Computed values

Q: What does rev-vdW-DF2 give for CaBaH2I2 (space group P4mm, No. 99)?
A: The unit cell volume is 156.1 Å³ and the number of formula units Z is 1.